{"formula": "strontium lanthanum ruthenium oxide Sr2LaRuO6", "sg": "#14", "xc": "r²SCAN", "Cv (T = 50 K) [J/(mol K)]": 45, "Cv (T = 100 K) [J/(mol K)]": 104, "Cv (T = 200 K) [J/(mol K)]": 175, "Cv (T = 298 K) [J/(mol K)]": 207, "Cv (T = 600 K) [J/(mol K)]": 237, "Cv (T = 1000 K) [J/(mol K)]": 245}
{"formula": "palladium copper silver antimonide Pd3CuAgSb", "sg": "#6", "xc": "PBEsol+DMFT", "γ [mJ/(mol K²)]": 5.130}
{"formula": "tricopper antimonide (Cu3Sb)", "sg": "#194", "xc": "r²SCAN", "hull distance [meV/atom]": 89, "energy of cohesion [eV per atom]": 3.47, "DOS(EF) [per eV per atom]": 0.24, "bare Sommerfeld coefficient [mJ/(mol K²)]": 2.24, "calculated density [g/cm³]": 8.90, "E_form (SOC) [eV per atom]": 0.092, "experiment": "Cu3Sb (phase not stated): formation enthalpy = -2.5 kcal/mol (298 K)"}
{"formula": "Ca2Nb3Ge4", "sg": "P21/c", "xc": "r²SCAN", "hull distance [meV/atom]": 65, "energy of cohesion [eV per atom]": 4.90, "DOS(EF) [per eV per atom]": 0.56, "bare Sommerfeld coefficient [mJ/(mol K²)]": 11.79, "calculated density [g/cm³]": 6.25}